{"formula": "paramelaconite (Cu4O3)", "xc": "r2SCAN+U", "unit-cell volume [Å³]": 333.2, "number of atoms in the cell": 28, "volume per atom [Å³]": 11.90}
{"formula": "LaYMn2Fe2P4", "sg": "C222, #21", "xc": "GGA-PBEsol", "volume of the unit cell [Å³]": 288.5, "number of formula units Z": 2}